First-principles data

* LiBaAs (space group P-6m2), As vacancy: r2SCAN+rVV10 with HSE06 band edges (remark: further charges may be stable) unpaired-spin count for q = +2 1, unpaired-spin count for q = +1 0.00
* Sr-hardystonite (strontium zinc silicate), substitutional lithium on the zinc site (Li_Zn): r2SCAN with HSE06 band edges (remark: further charges may be stable) unpaired-spin count for q = 0 1, unpaired-spin count for q = -1 0.00
* Li4SrP2 (space group #166), strontium self-interstitial (Sr_i): r2SCAN with HSE06 band edges (remark: further charges may be stable) unpaired-spin count for q = +2 0.00, unpaired-spin count for q = +1 1
* β-Ca3Al2N4, aluminum on the calcium site (Al_Ca), 4e site (0, 0.1, 0.25): r2SCAN with HSE06 band edges unpaired-spin count for q = +1 0.00, unpaired-spin count for q = 0 1, unpaired-spin count for q = -1 0.00
* zincblende silicon carbide, substitutional gallium on the silicon site (Ga_Si): r2SCAN with HSE06 band edges (remark: further charges may be stable) unpaired-spin count for q = 0 1, unpaired-spin count for q = -1 0.00
* Rb3Ac2BiS6 (space group #12), substitutional nitrogen on the sulfur site (N_S), 8j, frac. coords. 0.23 0.34 0.71: r2SCAN+rVV10 with HSE06 band edges unpaired-spin count for q = +3 2, unpaired-spin count for q = +2 1, unpaired-spin count for q = +1 0.00, unpaired-spin count for q = 0 1, unpaired-spin count for q = -1 0.00
* Sr5Ge2N6 (space group C2/c), Al on Ge's site: r2SCAN with HSE06 band edges unpaired-spin count for q = +2 1, unpaired-spin count for q = +1 0.00, unpaired-spin count for q = 0 1, unpaired-spin count for q = -1 0.00
* MgCd2ZnTe4 (space group #82), substitutional indium on the cadmium site (In_Cd), crystallographic site 2b, atomic coordinates (0, 0, 0.5): r2SCAN+rVV10 with HSE06 band edges unpaired-spin count for q = +1 0.00, unpaired-spin count for q = 0 1, unpaired-spin count for q = -1 0.00
* delta-germanium disulfide (space group #142), substitutional arsenic on the germanium site (As_Ge): r2SCAN+rVV10 with HSE06 band edges unpaired-spin count for q = +1 0.00, unpaired-spin count for q = 0 1, unpaired-spin count for q = -1 0.00
* calcium orthostannate (space group #55), substitutional lithium on the calcium site (Li_Ca): r2SCAN with HSE06 band edges unpaired-spin count for q = +2 1, unpaired-spin count for q = +1 0.00, unpaired-spin count for q = 0 1, unpaired-spin count for q = -1 0.00
* defect chalcopyrite CdAl2Te4 (space group #82), substitutional lithium on the cadmium site (Li_Cd): r2SCAN+rVV10 with HSE06 band edges (remark: further charges may be stable) unpaired-spin count for q = 0 1, unpaired-spin count for q = -1 0.00
* Pr2MoB2O9 (space group #2), boron vacancy (V_B), Wyckoff position 2i (0.24, 0.75, 0.84): r2SCAN with HSE06 band edges (remark: further charges may be stable) unpaired-spin count for q = +2 1, unpaired-spin count for q = +1 0.00, unpaired-spin count for q = -1 0.00, unpaired-spin count for q = -3 0.00
* lithium hexahydridoplatinate(IV) (space group #225), hydrogen self-interstitial (H_i): r2SCAN with HSE06 band edges unpaired-spin count for q = +1 0.00, unpaired-spin count for q = 0 1, unpaired-spin count for q = -1 0.00
* wolframite-type magnesium tungstate (space group #13), tungsten vacancy (V_W): r2SCAN with HSE06 band edges (remark: further charges may be stable) unpaired-spin count for q = +1 1, unpaired-spin count for q = -1 1, unpaired-spin count for q = -2 2, unpaired-spin count for q = -3 1, unpaired-spin count for q = -6 0.00
* monocalcium aluminate-II, substitutional nitrogen on the oxygen site (N_O), 4e site (0.21, 0.07, 0.04): r2SCAN with HSE06 band edges unpaired-spin count for q = +3 0.00, unpaired-spin count for q = +2 1, unpaired-spin count for q = +1 0.00, unpaired-spin count for q = 0 1, unpaired-spin count for q = -1 0.00
* TlVO(SO4)2 (space group #19), substitutional chromium on the vanadium site (Cr_V): r2SCAN with HSE06 band edges unpaired-spin count for q = 0 1
* LaSbS2Br2 (space group #14), antimony on the lanthanum site (Sb_La), 4e site (0.38, 0.62, 0.26): r2SCAN+rVV10 with HSE06 band edges (remark: further charges may be stable) unpaired-spin count for q = 0 0.00, unpaired-spin count for q = -1 1, unpaired-spin count for q = -2 0.00
* aluminum nitride (space group #136), nitrogen vacancy (V_N): r2SCAN with HSE06 band edges unpaired-spin count for q = +3 0.00, unpaired-spin count for q = +2 1, unpaired-spin count for q = +1 0.00, unpaired-spin count for q = 0 1
* Mg2PN3 (space group Cmc21), Mg vacancy: r2SCAN with HSE06 band edges (remark: further charges may be stable) unpaired-spin count for q = -1 1, unpaired-spin count for q = -2 0.00
* lead tetraborate (space group #31), substitutional chlorine on the oxygen site (Cl_O), 2a (0, 0.76, 0.39): r2SCAN with HSE06 band edges (remark: further charges may be stable) unpaired-spin count for q = +1 0.00, unpaired-spin count for q = 0 1
* BaZn2(AsO4)2 (space group #14), substitutional potassium on the barium site (K_Ba): r2SCAN with HSE06 band edges unpaired-spin count for q = +1 0.00, unpaired-spin count for q = 0 1, unpaired-spin count for q = -1 0.00
* aluminum tantalate (space group #12), substitutional cobalt on the tantalum site (Co_Ta): r2SCAN with HSE06 band edges unpaired-spin count for q = +2 4, unpaired-spin count for q = +1 3, unpaired-spin count for q = 0 2, unpaired-spin count for q = -1 5, unpaired-spin count for q = -2 4, unpaired-spin count for q = -3 3
* HgCdTe2 (space group #156), substitutional manganese on the cadmium site (Mn_Cd): r2SCAN+rVV10 with HSE06 band edges unpaired-spin count for q = 0 5
* Ba2TmNbO6 (space group Fm-3m), W on Nb's site: r2SCAN with HSE06 band edges (remark: further charges may be stable) unpaired-spin count for q = +1 0.00, unpaired-spin count for q = 0 1
* TaRuAs (space group #216), tantalum vacancy (V_Ta): r2SCAN with HSE06 band edges unpaired-spin count for q = +1 0.00, unpaired-spin count for q = 0 1, unpaired-spin count for q = -1 2, unpaired-spin count for q = -2 3, unpaired-spin count for q = -3 2
* trigonal lithium niobate, hydrogen interstitial defect (H_i): r2SCAN with HSE06 band edges unpaired-spin count for q = +1 0.00, unpaired-spin count for q = 0 1, unpaired-spin count for q = -1 0.00
* Y2OS2 (space group #14), substitutional nitrogen on the oxygen site (N_O): r2SCAN with HSE06 band edges unpaired-spin count for q = +3 0.00, unpaired-spin count for q = +2 1, unpaired-spin count for q = +1 0.00, unpaired-spin count for q = -1 0.00
* scheelite-type BaWO4 (space group I41/a), Nb on W's site: r2SCAN with HSE06 band edges (remark: further charges may be stable) unpaired-spin count for q = +1 0.00, unpaired-spin count for q = 0 1, unpaired-spin count for q = -1 0.00
* Sr2Zr7O16 (space group #148), substitutional lithium on the strontium site (Li_Sr): r2SCAN with HSE06 band edges unpaired-spin count for q = +2 1, unpaired-spin count for q = +1 0.00, unpaired-spin count for q = -1 0.00
* La2Pd2O5 (space group #84), substitutional manganese on the palladium site (Mn_Pd): r2SCAN with HSE06 band edges unpaired-spin count for q = +1 4, unpaired-spin count for q = 0 3
* AgHg2AlS4 (space group I-42m), Hg vacancy: r2SCAN with HSE06 band edges (remark: further charges may be stable) unpaired-spin count for q = +4 0.00, unpaired-spin count for q = +2 0.00, unpaired-spin count for q = 0 0.00, unpaired-spin count for q = -1 1, unpaired-spin count for q = -2 0.00
* Hf3SiO8 (space group #121), substitutional aluminum on the silicon site (Al_Si): r2SCAN with HSE06 band edges unpaired-spin count for q = +1 0.00, unpaired-spin count for q = 0 1, unpaired-spin count for q = -1 0.00